Simulation summary

formula  symmetry  method  result
Ca2BeP2  Ibam  r2SCAN+rVV10  conventional cell volume 399.0 Å³; number of formula units Z 4; volume per atom 19.95 Å³
ZnMn2SiS5  Cmm2  r2SCAN+rVV10  volume of the unit cell 3033 Å³; number of formula units Z 16; volume per atom 21.06 Å³